DFT results

Q: What does LDA give for CuPt-ordered GaAlAs2 (space group R3m) (at 1.5 GPa)?
A: The calculated band gap is 0.9 eV.

Q: What does HSE06 give for Ni3Pt2 (space group #166)?
A: The calculated band gap is 0.0 eV.

Task: estimate the PBEsol+D3(BJ) result for C4O2Se4 (space group #14).
Answer: calculated band gap 2.5 eV

Task: estimate the HSE06 result for magnesium aluminate (space group #62).
Answer: calculated band gap 5.9 eV